DFT results

According to rVV10, TiMoS₃Te (P3m1) has a unit-cell volume (Z = 1) of 124.8 Å³.

At the DFT (LDA) level, ZnHg₃S₄ (P4̄3m) shows a unit-cell volume of 184.9 Å³ and a number of formula units Z of 1.

According to DFT-PBEsol, β-InGaO₃ has a unit-cell volume of 247.7 Å³, a number of atoms in the cell of 20 and a volume per atom of 12.38 Å³.

At the optB86b-vdW level, SnP₂S₆ (R3) shows a unit-cell volume (hexagonal axes) of 609.1 Å³ and a number of atoms in the cell of 27.

At the r2SCAN+rVV10 level, KAg₂TaSe₄ (Ama2) shows a unit-cell volume (Z = 4) of 932.8 Å³.

At the DFT (r2SCAN) level, Dy₂Mn₃Co₇ (P6̄m2) shows a unit-cell volume of 174.0 Å³ and a number of formula units Z of 1.

According to DFT (r2SCAN), Hf₃TaAl₈ (R3m) has a unit-cell volume (hexagonal axes) of 601.2 Å³, a number of formula units Z of 3 and a volume per atom of 16.70 Å³.

According to DFT (r2SCAN), vacancy-ordered double perovskite cesium hexabromotitanate has a unit-cell volume (36 atoms) of 1269 Å³.

According to r2SCAN+rVV10, BaSrAuN (Cmcm) has a unit-cell volume of 398.9 Å³ and a number of formula units Z of 4.

According to MACE-MPA-0 (machine-learned potential), rhenium(VI) oxide (P6/mmm) has a unit-cell volume of 42.88 Å³, a number of atoms in the cell of 4 and a volume per atom of 10.72 Å³.

At the DFT-PBEsol level, Ca₂LaAlN (Cmmm) shows a unit-cell volume of 236.3 Å³ and a number of formula units Z of 2.

At the DFT (LDA) level, 2H-tungsten(IV) selenide shows a unit-cell volume of 117.0 Å³, a number of formula units Z of 2 and a volume per atom of 19.50 Å³.